Calculated properties

formula  space group  functional  result
CsNi(SCN)3  P2_1/c  r2SCAN  energy separation to the next valence band of the same spin 0.00 eV
strontium plutonium oxide SrPu4O12  C2/m  r2SCAN  energy separation to the next valence band of the same spin 0.02 eV
SrGdAl3O7 melilite  Cmm2  r2SCAN  energy separation to the next valence band of the same spin 0.05 eV
C12H8Cl2CuN4  P2_1/c  r2SCAN+rVV10  energy separation to the next valence band of the same spin 0.00 eV
magnesium chromium niobium oxide Mg2CrNb2O8  C2/c  r2SCAN+U  energy separation to the next valence band of the same spin 1.24 eV
Gd2H4Se  R-3m  r2SCAN  energy separation to the next valence band of the same spin 1.23 eV
mercury cadmium fluoride HgCdF6  R-3  r2SCAN  energy separation to the next valence band of the same spin 0.00 eV
cesium manganese telluride CsMnTe2  C2/m  r2SCAN+rVV10  energy separation to the next valence band of the same spin 0.28 eV
FeVO3  P21/c  r2SCAN+U  energy separation to the next valence band of the same spin 0.00 eV
LiTl3Mn2Cl8  P-3m1  r2SCAN+U+rVV10  energy separation to the next valence band of the same spin 0.00 eV
MgFe(SeO4)2  I-4m2  r2SCAN+U  energy separation to the next valence band of the same spin 1.71 eV
Gd5As2O10Cl  C2/m  r2SCAN  energy separation to the next valence band of the same spin 0.00 eV
cesium neptunium fluoride Cs3NpF6  C2/m  r2SCAN  energy separation to the next valence band of the same spin 0.17 eV
sodium niobium chloride NaNb3Cl8  R-3m  r2SCAN  energy separation to the next valence band of the same spin 0.04 eV
double perovskite Sr2TmRuO6  -  r2SCAN  energy separation to the next valence band of the same spin 0.17 eV
barium plutonium oxide Ba5Pu2O12  P-1  r2SCAN  energy separation to the next valence band of the same spin 0.01 eV
MgFeO(PO4)  Cc  r2SCAN+U  energy separation to the next valence band of the same spin 0.00 eV
VSb(PO4)2  P2_1/m  r2SCAN+U  energy separation to the next valence band of the same spin 0.22 eV
Pm2NpN4  Pbam  r2SCAN  energy separation to the next valence band of the same spin 0.00 eV
potassium thallium nickel bromide K3Tl3NiBr8  R-3m  r2SCAN+U+rVV10  energy separation to the next valence band of the same spin 0.09 eV
CuInO(PO4)  Pnma  r2SCAN  energy separation to the next valence band of the same spin 0.00 eV
manganese(II) phosphate  P-1  r2SCAN+U  energy separation to the next valence band of the same spin 0.04 eV
neodymium nickel oxide Nd4Ni3O8  I4/mmm  r2SCAN+U  energy separation to the next valence band of the same spin 0.16 eV
rubidium lithium neptunium sulfide Rb3LiNp3S8  R-3m  r2SCAN+rVV10  energy separation to the next valence band of the same spin 0.02 eV
copper iron bromide CuFeBr4  C222_1  r2SCAN+U+rVV10  energy separation to the next valence band of the same spin 0.00 eV
manganese scandium fluoride MnScF7  P2_1  r2SCAN+U  energy separation to the next valence band of the same spin 0.18 eV
iron thiogallate  I-42m  r2SCAN  energy separation to the next valence band of the same spin 0.79 eV
radium iridium chloride RaIrCl6  C2/c  r2SCAN+rVV10  energy separation to the next valence band of the same spin 0.00 eV
CsEu(SO4)2  P-3  r2SCAN  energy separation to the next valence band of the same spin 0.00 eV; separation of the valence-band edges of the two spin channels 0.25 eV
Na3FeSiO4(BO3)  P2_1/m  r2SCAN+U  energy separation to the next valence band of the same spin 0.01 eV
manganese selenide  R-3m  r2SCAN  energy separation to the next valence band of the same spin 0.00 eV
TlCaUBr6  P-31c  r2SCAN+U  energy separation to the next valence band of the same spin 0.00 eV; separation of the valence-band edges of the two spin channels 1.82 eV